{"compound": "monoclinic RhPt₅Ge₂ (rhodium platinum germanide)", "space_group": "P2/m", "method": "r2SCAN meta-GGA", "magnetization M [μB per atom]": 0.0}
{"compound": "triclinic C₁₈H₁₂CuN₆S₄", "space_group": "P-1", "method": "r2SCAN+rVV10", "magnetization M [μB per atom]": 0.0}
{"compound": "cubic Ba₄NpZr₃O₁₂ (barium neptunium zirconium oxide)", "space_group": "Im-3m", "method": "r2SCAN meta-GGA", "magnetization M [μB per atom]": 0.0}
{"compound": "orthorhombic PbCuTe₂O₇", "space_group": "Pbcm", "method": "r2SCAN meta-GGA", "magnetization M [μB per atom]": 0.0}
{"compound": "monoclinic Sc₂Fe₂B₂C", "space_group": "C2/m", "method": "r2SCAN meta-GGA", "magnetization M [μB per atom]": 0.0}
{"compound": "rhombohedral Sc₂SnTe (scandium tin telluride)", "space_group": "R-3m", "method": "r2SCAN meta-GGA", "magnetization M [μB per atom]": 0.0}
{"compound": "orthorhombic Cs₃RbIr₂Cl₂Br₁₀", "space_group": "Pmm2", "system": "P = 2 GPa", "method": "r2SCAN meta-GGA", "magnetization M [μB per atom]": 0.1}
{"compound": "monoclinic KLi₃Cu₄F₁₂ (potassium lithium copper fluoride)", "space_group": "C2/m", "method": "r2SCAN+U", "magnetization M [μB per atom]": 0.0}
{"compound": "TbMgIn", "space_group": "P-62m", "method": "r2SCAN meta-GGA", "remark": "4f moments left out", "magnetization M [μB per atom]": 0.0}
{"compound": "Mn3Pt", "space_group": "P-4m2", "system": "+4.5% biaxial strain in the (100) plane", "method": "WC", "magnetization M [μB per atom]": 0.0}
{"compound": "Ba2Fe2GeO7", "space_group": "P21", "method": "r2SCAN+U", "magnetization M [μB per atom]": 0.0}
{"compound": "cubic PdSnS (palladium tin sulfide)", "space_group": "P2₁3", "method": "HSE06 hybrid DFT", "magnetization M [μB per atom]": 0.0}
{"compound": "monoclinic PaVCl₆ (protactinium vanadium chloride)", "space_group": "C2/m", "method": "r2SCAN+U+rVV10", "magnetization M [μB per atom]": 0.5}
{"compound": "Cs4CeAc3Se8", "space_group": "R-3m", "method": "r2SCAN+rVV10", "magnetization M [μB per atom]": 0.1}
{"compound": "hexagonal TmRu₃B₂ (thulium ruthenium boride)", "space_group": "P6/mmm", "method": "r2SCAN meta-GGA", "remark": "4f moments left out", "magnetization M [μB per atom]": 0.0}
{"compound": "orthorhombic GaVO₄ (gallium vanadate)", "space_group": "C222₁", "method": "r2SCAN+D4", "magnetization M [μB per atom]": 0.0}